Calculated properties

lanthanum palladium silicide La2Pd2Si [#15]; r2SCAN; number of electrons in occupied 5d states per La atom 2.1; La 5d-band center vs. E_F (occupied states) -2.54 eV; number of electrons in occupied 4f states per La atom 0.2; La 4f-band center vs. E_F (occupied states) -2.12 eV; number of electrons in occupied 4d states per Pd atom 9.2; Pd 4d-band center vs. E_F (occupied states) -3.64 eV